DFT results

formula  symmetry  functional  cell volume V (hexagonal axes, 45 atoms) [Å³]
Ag₆V₂O₇  R3̄  r2SCAN+rVV10  670.5